Computed values

crystal & symmetry & case & theory & remark & result \\
\hline
skutterudite Co2Ge3S3 & R-3 & Cl on S's site, site 18f at 0.05 0.45 0.1 & r2SCAN with HSE06 band edges & further charges may be stable & (+1/0) thermodynamic transition level above the valence band edge 1.14 eV; (+1/0) thermodynamic transition level below the conduction band edge 0.05 eV \\
HfZr$_2$TiO$_8$ & No. 121 & (001) biaxial strain, ε = +1% & r²SCAN & - & volume per atom 11.2 Å^3/atom \\
Ni$_8$Pt$_3$Zn & No. 123 & - & GGA-PBEsol & - & ΔE$_f$ -0.12 eV per atom \\
Ta$_3$W & No. 71 & - & r²SCAN & - & v$_t$ (polycrystal) 2.197 km/s; θ$_D$^el 283.1 K \\
ScAlTiO$_5$ & No. 36 & point defect F$_{O}$ (site 4 of 5), on 1 of 30 sublattice sites & DD-RSH-CAM & doubtful & calculated largest eigenvalue gap in the neighborhood of the Fermi level 4.479 eV \\
Ca$_5$Ge$_2$P & No. 55 & - & r²SCAN & - & imaginary part of the interband dielectric function at 3 eV 8.9; imaginary part of the interband dielectric function at 5 eV 5.0 \\
Mg$_5$Al$_6$O$_{14}$ & No. 2 & - & DD-RSH-CAM & - & calculated E$_g$^dir − E$_g$ (DD-RSH-CAM) 0.02 eV \\
Rb$_2$HgCd$_2$Te$_4$ & No. 72 & point defect v$_{Cd}^{0}$, Cd-rich & r2SCAN+rVV10 & - & E$_f$ 1.64 eV \\
hexagonal Si$_3$N$_4$(10$\bar{1}$0) contacted by tetragonal Pt$_2$Si(112), fit 2 & - & - & r2SCAN+rVV10 with HSE06 band edges & this method failed a lab check: a barrier's change between two metals on one substrate & n-type barrier height 4.40 eV; p-type barrier height 1.39 eV \\
Zn$_6$VO$_4$(PO$_4$)$_3$ & No. 1 & - & r2SCAN shifted to the HSE06 gap & - & direct absorption edge (α = 1 μm⁻¹) 5.22 eV; calculated energy difference ΔE (absorption onset minus band gap) 0.03 eV; direct absorption edge (α = 10 μm⁻¹) 5.44 eV; α at 589 nm (direct transitions only) 0.00 per μm; ideal PCE at 0.5 μm absorber thickness (direct transitions only) 0.0 % \\
MgTe & F-43m & O on Te's site & r2SCAN+rVV10 with HSE06 band edges & - & photoluminescence linewidth at 300 K for recombination of a valence-band hole with the defect in charge state -1 0.26 eV \\
21R-SiC & R3m & interstitial Si & r2SCAN with HSE06 band edges & further charges may be stable & ZPL position for hole capture by a center of charge +3 1.49 eV; lattice reorganization energy λ (h⁺ capture, initial q = +3) 0.19 eV; average vibrational quantum for hole capture by a center of charge +3 92 meV; lower limit of the Huang-Rhys parameter for hole capture at q = +3 2.0; classical energy barrier for hole capture by multiphonon emission at charge +3 2.25 eV; free-to-bound emission peak (radiative hole capture, initial q = +3) 1.30 eV \\
Ag$_2$CdPbS$_3$Te & No. 8 & - & MVS & - & D(E) averaged from about 0.2 eV below to about 0.2 eV above E$_F$ 0.057 states/eV per atom \\
MnVO$_4$ & No. 15 & - & r²SCAN & - & net magnetic moment μ 0.00 μB/atom \\
Ra$_2$LaOsO$_6$ & No. 225 & - & HSE & - & highest spin moment of any atom 2.223 μB \\
Sc$_3$HfH$_8$(10$\bar{1}$4) surface & No. 166 & - & r²SCAN & - & surface formation energy 1.09 J/m2 \\
Ti4AgGa5 & P4/mmm & - & r²SCAN & - & V$_{zz}$ at the Ag nucleus 2.41 ×10²¹ V/m²; EFG asymmetry parameter η at the Ag site 0.00 \\
ScTiAs & No. 139 & - & r²SCAN & - & mean Bader atomic volume of scandium 12.0 Å^3; mean Bader atomic volume of titanium 13.9 Å^3; mean Bader atomic volume of arsenic 27.8 Å^3 \\
Ge$_2$ON$_2$ & No. 36 & point defect O$_{i}$ & r2SCAN with HSE06 band edges & further charges may be stable & photoluminescence linewidth at 300 K for recombination of a valence-band hole with the defect in charge state -2 0.54 eV \\
Co2ZrSi2 & I4/mmm & - & DFT-LDA & - & ΔE$_f$ -0.93 eV per atom \\
Cd$_7$ZnTe$_8$ & No. 216 & point defect Ni$_{Zn}$ & r2SCAN+rVV10 with HSE06 band edges & - & ZPL position for hole capture by a center of charge -1 1.12 eV; lattice reorganization energy λ (h⁺ capture, initial q = -1) 0.13 eV; free-to-bound emission peak (radiative hole capture, initial q = -1) 1.00 eV; photoluminescence linewidth at 300 K for recombination of a valence-band hole with the defect in charge state -1 0.19 eV \\
Y$_8$BTe$_4$S$_3$ & No. 166 & - & r2SCAN+rVV10 & metallic, and in good metals electrons carry most of the heat & bulk/shear modulus ratio 1.54; longitudinal sound velocity 5.12 km/s; S-wave velocity V$_S$ 3.02 km/s; mean sound speed 3.35 km/s; characteristic Debye temperature Θ 343 K; κ$_{min}$ 0.73 W/(m K) \\
cristobalite-like boron phosphate & - & conduction electrons & r2SCAN + SOC & - & peak thermoelectric power factor per relaxation time at 300 K 3.1 ×10¹⁰ W/(m K² s); peak thermoelectric power factor per relaxation time at 600 K 8.6 ×10¹⁰ W/(m K² s); peak thermoelectric power factor per relaxation time at 900 K 15 ×10¹⁰ W/(m K² s) \\
MgAlB4 & P6/mmm & 1 + 1 superlattice & GGA-PBEsol & doubtful & ρ(300 K) 3.7 uOhm cm \\
Nb$_2$AlN & No. 194 & - & HSE & - & volume per atom 13.7 Å^3/atom \\
C$_{16}$H$_{16}$Cl$_2$N$_2$O$_3$ & No. 2 & - & r2SCAN+rVV10 shifted to the HSE06 gap & - & RI at 589 nm (vibration direction 37° from b) 1.53; refractive index n at 28° from [100] (λ = 589 nm) 1.91; refractive index at 14° from [001] at a wavelength of 589 nm 2.30 \\
Na$_2$GeBr$_4$ & No. 65 & - & RPA@r2SCAN & - & ΔE$_f$ -1.35 eV per atom \\
LaMgGa & No. 189 & point defect v$_{Ga}^{0}$, lattice site 1a (0 0 0), μ_Ga at the Ga-rich limit & r²SCAN & - & E$_f$ 2.45 eV \\
C6H8AgIN2 & P-1 & electrons & r2SCAN + SOC & - & absolute Seebeck coefficient S(T = 300 K) at doping level N = 1e+18 cm⁻³ -630 μV/K; absolute Seebeck coefficient S(T = 300 K) at doping level N = 1e+19 cm⁻³ -432 μV/K; absolute Seebeck coefficient S(T = 300 K) at doping level N = 1e+20 cm⁻³ -235 μV/K; absolute Seebeck coefficient S(T = 300 K) at doping level N = 1e+21 cm⁻³ -62 μV/K \\
Bi2SeS2 & R-3m & - & HSE06 + SOC & - & S (undoped, τ ∝ 1/DOS, 300 K) -1000 μV/K; S (undoped, τ ∝ 1/DOS, 600 K) -522 μV/K; S (undoped, τ ∝ 1/DOS, 900 K) -346 μV/K \\
CsLiCl$_2$ & No. 15 & - & r2SCAN+rVV10 & - & B$_0$ 18 GPa \\
Tl$_2$Zr(BO$_3$)$_2$ & No. 166 & - & r2SCAN+rVV10 shifted to the HSE06 gap & - & refractive index at 589 nm (E ⊥ c) 2.17; refractive index at 589 nm for light polarized along c 2.04 \\